First-principles data

compound; space group; functional; result
monoclinic Ni5AgCu4Bi2; Cm; DFT-r2SCAN; "unit cell volume (24 atoms) 329.5 Å³; volume per atom 13.73 Å³"
petzite Ag3AuTe2; -; r2SCAN+rVV10; unit cell volume (48 atoms) 1114 Å³
Nb2O5; I4/mmm; DFT (LDA); "unit cell volume 258.4 Å³; number of atoms in the cell 14; volume per atom 18.46 Å³"
orthorhombic La2Pt8P; Amm2; DFT-PBEsol; unit cell volume (22 atoms) 399.9 Å³